Computed values

Crystal & Symmetry & Functional & Result \\
\hline
LaPd2Au4 & I4/mmm & DFT (r2SCAN) & cell volume 268.2 Å³; number of formula units Z 2; volume per atom 19.16 Å³ \\
CoCuPt & P6_3/mmc, hexagonal & DFT-PBE & unit cell volume (6 atoms) 79.67 Å³; volume per atom 13.28 Å³ \\
CaBeSi & P-6m2, hexagonal & r²SCAN+rVV10 & unit cell volume 56.85 Å³; number of atoms in the cell 3 \\
copper monoxide (CuO) & P4_2/mmc, tetragonal & SevenNet-l3i5 (machine-learned potential) & unit cell volume (4 atoms) 44.53 Å³ \\